Computed values

compound	space group	functional	result
Sc-Mg-Ir-Au compound Sc5Mg2Ir2Au	P4/mbm, tetragonal	r²SCAN	hull distance 86 meV atom⁻¹; cohesion energy 4.76 eV/atom; electronic density of states at the Fermi level N(E_F) 0.92 per eV per atom; unrenormalised electronic heat capacity coefficient 21.7 mJ/(mol K²); mass per unit volume 6.74 g/cm^3; energy of formation including the spin-orbit interaction -0.631 eV/atom
La2Ru3RhGe4 (lanthanum ruthenium rhodium germanide)	P-4m2, tetragonal	r²SCAN	hull distance 0.0 meV atom⁻¹; cohesion energy 5.58 eV/atom; electronic density of states at the Fermi level N(E_F) 0.41 per eV per atom; unrenormalised electronic heat capacity coefficient 9.6 mJ/(mol K²); mass per unit volume 8.61 g/cm^3